Calculated properties

MoTeS on Mo0.25W0.75Te2 was studied in HSE06 with r2SCAN's spin-orbit shift (remark: unreliable, as it has next to no gap), where its calculated bandgap of Mo0.25W0.75Te2 equals 1.22 eV and its calculated bandgap of MoTeS equals 1.49 eV.